First-principles data

r2SCAN+rVV10 predicts that BiSF [#62] (remark: without LO-TO splitting) has a highest phonon wavenumber at q = 0 (without LO–TO splitting) of 327 cm⁻¹. r2SCAN with HSE06 band edges gives F substituting for O in Al2CuAgO4 [#187] (Wyckoff site 2g, x = 0, y = 0, z = 0.18, growth conditions minimizing the defect's E_form) (remark: further charges may be stable) a formation energy in the +1 charge state with the Fermi level at the valence band maximum of 0.66 eV. r²SCAN predicts that ZnSiAsP [#24] (remark: signs depend on the cell's orientation) has a clamped-ion electro-optic coefficient r63 of 2.64 pm/V, a clamped-ion electro-optic coefficient r41 of 2.59 pm/V and a clamped-ion electro-optic coefficient r52 of 2.59 pm/V. LDA predicts that Rh3IrCr4 [#139] has a density of states N(E) averaged over approximately EF ± 0.4 eV of 1.072 states/eV per atom. r2SCAN+rVV10 with HSE06 band edges gives interstitial H in Rb2GeS3 [C2/m] a (-1/+1) level relative to the valence band maximum of 2.02 eV and a (-1/+1) level's depth below the conduction band minimum of 1.38 eV. PBEsol+DMFT at 600 K with a fixed double counting, paramagnetic predicts that AuPd2Ni2 [#123] has an Eg (DMFT, paramagnetic) of 0.0 eV, a max. local √⟨m_z²⟩ (DMFT) of 1.07 Bohr magnetons and a largest persistent on-site moment along one axis in the paramagnetic DMFT solution of 0.70 Bohr magnetons. r2SCAN+rVV10 gives C2H4O2N2 [P21/c] a computed Eg^dir of 3.81 eV. r2SCAN+rVV10 with HSE06 band edges predicts that F on O's site in C4H8Li2O8 [P-1] (site 2i at 0.34 0.23 0.47) has a free-to-bound emission linewidth at 300 K (hole capture in charge state 0) of 1.16 eV. EAM (force field) gives AgNi4 [#87] (remark: without LO-TO splitting) a highest phonon wavenumber at q = 0 (without LO–TO splitting) of 245 cm⁻¹. r2SCAN+rVV10 predicts that C14H16CuN2O6 [#14] has a Curie–Weiss θ of -0.47 K. r2SCAN + spin-orbit coupling gives MgSiAsP [#24] a σaa/τ at zero doping and T = 900 K of 0.00037 ×10¹⁸ per Ω m s, a b-axis electrical conductivity per relaxation time σ/τ of the undoped material at 900 K of 0.00038 ×10¹⁸ per Ω m s and a c-axis electrical conductivity per relaxation time σ/τ of the undoped material at 900 K of 0.00039 ×10¹⁸ per Ω m s. r²SCAN predicts that Ti2CSb [R-3m] has a density of states at the Fermi level with spin-orbit coupling of 0.76 per eV per atom. r²SCAN gives ZnCo2YGe2 [#164] an EFG Vzz (Zn) of 5.57 ×10²¹ V/m², a η of the EFG at Zn of 0.02, a magnitude of CQ(Zn) of 16.4 MHz, a highest-frequency Zn NQR line of 4.93 MHz, an EFG Vzz (Ge) of -1.16 ×10²¹ V/m² and a η of the EFG at Ge of 0.25. r²SCAN predicts that Pd2Ni2TiZrHfAs4 [#6] has a C11 of 202 GPa, a C12 of 108 GPa, a C13 of 93.1 GPa, a C22 of 208 GPa, a C23 of 107 GPa and a C33 of 264 GPa. HSE gives Ga3In2As2Sb3 [#44] a computed lowest direct band-gap energy E_dir of 0.295 eV. LDA gives Al5CuPt2 [#6] a density of states N(E) averaged over approximately EF ± 0.2 eV of 0.284 states/eV per atom. r²SCAN predicts that AuRhZr [#107] has a CIELAB lightness L* of 72, a CIE 1976 a* coordinate of -1, a colour coordinate b* of -5 and a CIELAB chroma C* of 5. r2SCAN + spin-orbit coupling gives conduction electrons in Au2CaO4 [#88] a thermoelectric power (TEP) at 900 K with doping of 1e+18 per cubic centimetre of -746 μV/K, a thermoelectric power (TEP) at 900 K with doping of 1e+19 per cubic centimetre of -548 μV/K, a thermoelectric power (TEP) at 900 K with doping of 1e+20 per cubic centimetre of -350 μV/K and a thermoelectric power (TEP) at 900 K with doping of 1e+21 per cubic centimetre of -156 μV/K. r2SCAN+U gives A-site-ordered perovskite Mn4Cu3GdO12 a partial DOS of Gd 5d states at EF per eV and Gd atom of 0.004, a partial DOS of Gd 4f states at EF per eV and Gd atom of 0.003, a partial DOS of Cu 3d states at EF per eV and Cu atom of 0.048, a partial DOS of Mn 3d states at EF per eV and Mn atom of 0.38 and a partial DOS of O 2p states at EF per eV and O atom of 0.075. BEEF-vdW gives Ir7Rh [#225] a min. optical phonon freq. at Γ (imag. as negative) of 104.9 cm⁻¹. r²SCAN gives SnRh6Mo [#123] an average volume per atom of 14.6 Å^3/atom. r2SCAN with hybrid band edges predicts that amorphous Sr0.9Ta0.1O1.15 on top of 4H-SiC (remark: a learned potential made the glass; this method failed a lab check: barrier for electrons) has a CBO (barrier for electrons) of -0.43 eV. r2SCAN+rVV10 gives YAsOSe2 [#129] an EFG Vzz (O) of 1.62 ×10²¹ V/m², a η of the EFG at O of 0.00, a magnitude of CQ(O) of 1.01 MHz and a highest-frequency O NQR line of 0.302 MHz. HSE gives PbSeCl [C2/m] a computed VBM–CBM gap of 1.72 eV.